compound; space group; case; measured; theory; remark; result
α-Bi2O3; -; Li(i) defect, in the growth environment that most promotes this defect; -; r2SCAN with HSE06 band edges; further charges may be stable; formation energy with Fermi level in mid gap 0.50 eV
InAlS3; P61; -; -; r2SCAN, of the electrons alone, at long wavelengths; -; "birefringence 0.054; refractive index 2.237"
Ga2AlN3; Imm2; interstitial H; -; DD-RSH-CAM; -; "transition level above valence band (+1/-1) 3.32 eV; transition level below conduction band (+1/-1) 1.01 eV"
BeAl2SiN4; I-42m; absolute temperature 600 K; -; r2SCAN meta-GGA; -; "lattice thermal conductivity within one 100 nm grain (a) 28 W/(m K); lattice thermal conductivity within one 100 nm grain (b) 28 W/(m K); lattice thermal conductivity within one 100 nm grain (c) 29 W/(m K)"
NbV5; P-3m1; -; -; DFT (PBEsol); doubtful; "resistivity from phonons at 300 K (in the basal plane) 42.49 μΩ cm; resistivity from phonons at 300 K (along c) 37.34 μΩ cm; electron-phonon coupling constant λ 1.375; electrons' mean free path at 300 K 1.469 nm"
HfTi2Pt4Sb4; I-42m; -; -; r2SCAN meta-GGA; -; "rms displacement at 298 K (Hf, c) 0.064 Å; rms displacement at 298 K (Hf, perpendicular to c) 0.063 Å; rms displacement at 298 K (Ti, c) 0.071 Å; rms displacement at 298 K (Ti, perpendicular to c) 0.070 Å; rms displacement at 298 K (Pt, c) 0.071 Å; rms displacement at 298 K (Pt, perpendicular to c) 0.070 Å"
CaAgGa2Al; I-4m2; -; -; r2SCAN meta-GGA; -; "quadrupole coupling size (Al) 3.64 MHz; highest NQR line (Al) 1.09 MHz"
Ga2SbP; P-4m2; -; -; HSE06 hybrid DFT; -; formation energy -0.31 eV per atom
LuNi2B2C; I4/mmm; -; a = 3.472 Å (298 K); vdW-DF-cx; -; "lattice constant a 3.440 Å; lattice constant c 10.513 Å"
Nb3SBr7; P3m1; -; -; r2SCAN+rVV10; -; mean electron effective mass 3.20 electron masses
Sc3SbTe2; C2/c; -; -; r2SCAN+rVV10; -; "states at the Fermi level per eV per atom of its element (Sc 3d) 0.98; states at the Fermi level per eV per atom of its element (Sb 5s) 0.004; states at the Fermi level per eV per atom of its element (Sb 5p) 0.063; states at the Fermi level per eV per atom of its element (Te 5s) 0.005; states at the Fermi level per eV per atom of its element (Te 5p) 0.061"
Nb3Au/Ge(110) metal-semiconductor junction; -; -; -; r2SCAN with HSE06 band edges; this method failed its lab check; "electron barrier 0.56 eV; hole barrier 0.09 eV"
La2NiCuGe4(0 0 1) slab; Amm2; terminated by half a plane of Ge over Ge and La and, on the other side, terminated by half a plane of Ge over La; -; r2SCAN meta-GGA; -; "mean surface energy 1.43 J/m²; mean tensile surface stress averaged over directions 0.4 N/m"
CaAg2PdF6; C2/m; holes; -; HSE06+SOC; The holes are so heavy that they may hop rather than move in bands, which the calculation assumes; "Seebeck coefficient at 600 K (doping 1e+18 per cm³) 818 μV/K; Seebeck coefficient at 600 K (doping 1e+19 per cm³) 619 μV/K; Seebeck coefficient at 600 K (doping 1e+20 per cm³) 421 μV/K; Seebeck coefficient at 600 K (doping 1e+21 per cm³) 219 μV/K"
Ni6InSb; Pmm2; 121Sb Mössbauer spectrum; -; r2SCAN meta-GGA; -; "isomer shift against InSb (Sb) 3.56 mm/s; quadrupole coupling (Sb) -1.06 mm/s; field gradient Vzz (Sb) 2.43 ×10²¹ V/m²; field gradient's asymmetry (Sb) 0.82"
amorphous Zr46Hf24Ti16Lu14 oxide; -; -; -; r2SCAN+rVV10; a learned potential made the glass; "electronic dielectric constant 4.58; static dielectric constant 20.8"
Cd2Zn3SSe4; C2; -; -; r2SCAN50; -; "calculated widest gap near the Fermi level 4.625 eV; calculated gap between filled and empty levels 4.625 eV"
EuMg2Sb2; P-3m1; absolute temperature 300 K; -; r2SCAN+rVV10; -; "median free path (heat carriers) 39 nm; median speed (heat carriers) 1.7 km/s; median lifetime (heat carriers) 23 ps"
TmCu4Al8; I4/mmm; -; -; r2SCAN meta-GGA; -; "field gradient Vzz (Cu) -2.12 ×10²¹ V/m²; field gradient's asymmetry (Cu) 0.56; quadrupole coupling size (Cu) 11.3 MHz; highest NQR line (Cu) 5.92 MHz"
BaTi2O5; Pnma; at 600 K; -; r2SCAN meta-GGA; -; "cubic forces at classical thermal displacements percent of harmonic 20; four phonon percent of heat carrying phonons scattering 10; tunnelling percent of conductivity 32"
TlAgI2; I4/mcm; electrons; -; r2SCAN+SOC; -; "Seebeck coefficient at 300 K (doping 1e+18 per cm³) -416 μV/K; Seebeck coefficient at 300 K (doping 1e+19 per cm³) -224 μV/K; Seebeck coefficient at 300 K (doping 1e+20 per cm³) -76 μV/K"
AcCuSeO6; P312; -; -; SevenNet-l3i5+D3(BJ) (machine-learned potential); -; "shear modulus (Hill average) 44.11 GPa; Young's modulus (Hill average) 119.7 GPa; elastic constant C11 228.7 GPa; elastic constant C12 138.1 GPa; elastic constant C13 89.76 GPa; elastic constant C33 183.6 GPa"
L12 VPd3; -; absolute temperature 600 K; -; r2SCAN meta-GGA; -; "cubic forces at classical thermal displacements percent of harmonic 24; four phonon percent of heat carrying phonons scattering 15; tunnelling percent of conductivity 10"
C14H14CdN4S2; P21/c; -; -; r2SCAN+rVV10; -; "electron density of states mass 6.1 m_e; effective density of conduction states at 300 K 3.8e+20 per cm³; distance to the next conduction band 0.00 eV; hole mass 18 m_e; hole density of states mass 13 m_e; effective density of valence states at 300 K 1.2e+21 per cm³"